Computed values

Within TPSS, a neutral missing titanium atom (site 2 of 2) in Ti<sub>2</sub>VMo<sub>5</sub>N<sub>4</sub> in Pmm2 (24-atom cell) is found to have a DOS within ~0.4 eV of E<sub>F</sub> of 0.599 states/eV per atom.
Within r²SCAN+rVV10, F-43m AlP (110) on top of F-43m GaP (110) is found to have a work of separation W<sub>sep</sub> of 2.22 J m⁻², a shortest interfacial contact distance of 2.35 angstrom and an interface dipole potential step of -0.15 eV.
Within r2SCAN meta-GGA, 90SiO<sub>2</sub>–10GeO<sub>2</sub> glass (mol%) (remark: a learned potential made the glass) is found to have a static relative permittivity ε<sub>r</sub> of 3.76.
Within r2SCAN meta-GGA, LaTa<sub>7</sub>O<sub>19</sub> in P-6c2 is found to have a shortest Ta–O distance of 1.91 angstrom and a shortest La–O distance of 2.47 angstrom.
Sc5MgZn4 in P4/mmm was studied in r2SCAN meta-GGA (remark: metallic, and in good metals electrons carry most of the heat), where its ratio of bulk modulus to shear modulus equals 1.83, its longitudinal wave velocity equals 5.32 km s⁻¹, its shear sound velocity equals 2.99 km s⁻¹, its mean sound velocity v<sub>m</sub> equals 3.33 km s⁻¹, its Debye temp. equals 369 K and its minimum lattice thermal conductivity κ<sub>min</sub> equals 0.87 W m-1 K-1.
Fm-3m NbN (100) on top of Pm-3m CsBr (100) was studied in r²SCAN+rVV10, where its shortest interfacial contact distance equals 2.83 angstrom and its interface dipole barrier equals -0.0325 eV.
Ce<sub>2</sub>SnH<sub>2</sub> in I4/mmm was studied in r2SCAN meta-GGA, where its ε<sub>2</sub>^inter(0.5 eV) equals 26, its ε<sub>2</sub>^inter(0.75 eV) equals 25, its ε<sub>2</sub>^inter(1 eV) equals 25, its ε<sub>2</sub>^inter(1.25 eV) equals 22, its ε<sub>2</sub>^inter(1.5 eV) equals 22 and its ε<sub>2</sub>^inter(2 eV) equals 16.
Within r2SCAN meta-GGA, Sc2Pt2Ga in Immm is found to have a Bader volume averaged over Sc sites of 11.1 Å3, a Bader volume averaged over Pt sites of 25.8 Å3 and a Bader volume averaged over Ga sites of 17.0 Å3.
Within r²SCAN+rVV10, Ba<sub>2</sub>MgZrSe<sub>5</sub> in Cmc2<sub>1</sub> is found to have an average Bader charge of Ba of 1.45 e, an average Bader charge of Mg of 1.64 e, an average Bader charge of Zr of 2.07 e and an average Bader charge of Se of -1.32 e.
Within r²SCAN with HSE06 band edges, S on N's site in Y2(CN2)3 in C2/m (site 4i at 0.01 0 0.24) is found to have an E<sub>ZPL</sub> (hole capture, initial charge -1) of 2.03 eV and a classical barrier for nonradiative hole capture in charge state -1 of 0.12 eV.
Tl<sub>2</sub>Sc<sub>2</sub>NpS<sub>6</sub> in C2/m was studied in r²SCAN+rVV10 shifted to the HSE06 gap, where its calculated offset of the absorption onset above the band gap equals 0.36 eV, its photon energy at which the direct absorption coefficient reaches 10 μm⁻¹ equals 3.04 eV, its direct optical absorption coefficient α at λ = 589 nm equals 0.00 per μm and its ideal PCE at 0.5 μm absorber thickness (direct transitions only) equals 11.8 %.
Within r2SCAN meta-GGA, CaMnGe in P4/nmm is found to have a net magnetic moment μ of 0.00 μ_B/atom.
Within r2SCAN meta-GGA, YZrPt2 in P21/m is found to have a calculated electronic band gap of 0.00 eV.
Within r2SCAN meta-GGA, La<sub>6</sub>Si<sub>2</sub>Sb in Immm is found to have a volume of 30.8 Å^3/atom.
LaMgPO in P4/nmm was studied in HSE06 hybrid DFT, where its volume equals 19.4 Å^3/atom.
Within r²SCAN+U, CoGa2TiO6 in R3 (at 300 K) is found to have a cubic-to-harmonic force ratio in percent at classical thermal displacements of 15, a percent 4-phonon contribution to τ⁻¹ of heat-carrying phonons of 6 and a percentage contribution of tunneling to thermal conductivity of 7.
Within r²SCAN+rVV10 with HSE06 band edges, F-43m InP (110) covered by Fm-3m LaSe (100) (remark: this method failed a lab check: a barrier's change between two metals on one substrate) is found to have a Schottky barrier Φ<sub>n</sub> of 0.16 eV and a Schottky barrier Φ<sub>p</sub> of 1.22 eV.
Zn<sub>3</sub>As<sub>2</sub>S<sub>6</sub> in I-43m was studied in r²SCAN, static, by perturbation theory, where its powder-averaged static SHG coefficient equals 3.49 pm/V and its static SHG d<sub>max</sub> (parallel polarizations) equals 4.77 pm/V.
Within HSE06 hybrid DFT, a phosphorus atom occupying a silicon lattice site in ilmenite-type MgSiO<sub>3</sub> is found to have a trap level E<sub>t</sub> − E<sub>v</sub> (+/-) of 6.04 eV and a trap depth E<sub>c</sub> − E<sub>t</sub> (+/-) of 2.09 eV.
Within r²SCAN shifted to the HSE06 gap, SnTaF<sub>7</sub> in P2<sub>1</sub>/m is found to have an index of refraction at 589 nm for light polarized 19° from the c-axis of 1.73, an index of refraction at 589 nm along a principal axis tilted 17° from a of 1.74 and a refractive index along the b axis at 589 nm of 1.74.
The (001) surface of La4IrSe2S in P2/m (ending in half a plane of La over 2 Se) was studied in r²SCAN+rVV10, where its WF equals 1.77 eV.
Within r²SCAN shifted to the HSE06 gap, Rb<sub>2</sub>TeOF<sub>4</sub> in Cmcm is found to have a refractive index for 589 nm light polarised parallel to the a-axis of 1.60, a refractive index along the b axis at 589 nm of 1.58 and an index of refraction along c at a wavelength of 589 nm of 1.59.
Within r2SCAN meta-GGA, VRu4Si3 in P4/mmm is found to have a zz component of the V electric-field-gradient tensor in its principal axis system of -6.98 ×10²¹ V/m², a quadrupole asymmetry parameter for vanadium of 0.00, an abs(C<sub>Q</sub>) for V of 8.78 MHz, a highest zero-field quadrupole resonance frequency of the V nuclei of 1.88 MHz, a zz component of the Ru electric-field-gradient tensor in its principal axis system of 0.29 ×10²¹ V/m² and a quadrupole asymmetry parameter for ruthenium of 0.62.
In2Ga6Sn in P-3m1 was studied in r2SCAN meta-GGA, where its Fermi-level density of states g(E<sub>F</sub>) in the presence of SOC equals 0.35 per eV per atom.